Calculated properties

r2SCAN+rVV10 shifted to the HSE06 gap predicts that monoclinic C4H10Co2Cs2O12P4 (P21/c, #14) has a direct absorption onset at α = 1 μm⁻¹ of 5.34 eV, a calculated optical absorption onset relative to E_g of 0.02 eV, a direct absorption onset at α = 10 μm⁻¹ of 6.99 eV, an α_direct at λ = 589 nm of 0.00 per μm and a limiting efficiency of a 0.5-micrometre-thick solar cell based on the direct absorption spectrum of 0.0 %.